DFT results

crystal & symmetry & case & functional & remark & result \\
\hline
CeBiNpN2 & I4mm & - & r²SCAN & - & mean Bader basin volume (Ce) 19.2 Å³; mean Bader basin volume (Bi) 41.5 Å³; mean Bader basin volume (Np) 19.7 Å³; mean Bader basin volume (N) 12.8 Å³ \\
HfNi4Zn8 & I4/mmm & - & r²SCAN & - & field gradient Vzz (Hf) 14.2 ×10²¹ V/m²; field gradient's asymmetry (Hf) 0.00; quadrupole coupling size (Hf) 1155 MHz; highest NQR line (Hf) 248 MHz; field gradient Vzz (Ni) -1.86 ×10²¹ V/m²; field gradient's asymmetry (Ni) 0.36 \\
SrP7 (10-2) surface & P21/c & top layer Sr, then P, from the bulk band edges & HSE & - & surface ionization energy 4.3 eV \\
PdSn2 & Fm-3m & - & LDA & without LO-TO splitting & top optical phonon 145 cm⁻¹ \\
LaY2Al2 & P4/mbm & - & r²SCAN & - & calculated band gap 0.0 eV \\
Ca2Rh4Sn3Ge & P-4m2 & - & r²SCAN & - & plasma frequency 3.78 eV; rms Fermi velocity 4.94 ×10⁵ m/s; resistivity times mean free path 18.1 ×10⁻¹⁶ Ω m²; lowest plasma frequency 2.38 eV; highest plasma frequency 4.31 eV; resistivity times mean free path along best axis 14.2 ×10⁻¹⁶ Ω m² \\
MnCo7 & Fm-3m & (001)-plane biaxial strain: -1% & GGA-PBEsol & - & volume 10 Å³ per atom \\
K3CaZn2F9 & P-3m1 & - & r²SCAN & - & energy above hull 16 meV/atom; cohesive energy 4.15 eV/atom; density 3.52 g/cm³ \\
TiSiC2 & R3m & - & r²SCAN & doubtful & mean electron mass 1.11 electron masses \\
Rh6Zn2B & Fm-3m & - & r²SCAN & - & absorption of a small sphere in water (400 to 700 nm) 18 μm²/μm³; absorption of a small sphere in water (700 to 1350 nm) 2.5 μm²/μm³ \\
CdS (10-10) (P63mc)/LaOF (101) (P4/nmm) interface & - & - & r²SCAN+rVV10 & - & work of separation 0.92 J/m²; shortest distance across 2.23 Å; interface dipole 1.32 eV \\
Mg3InAlO6 & R3m & - & rev-vdW-DF2+SOC & - & calculated widest gap near the Fermi level 2.752 eV; calculated gap between filled and empty levels 2.752 eV \\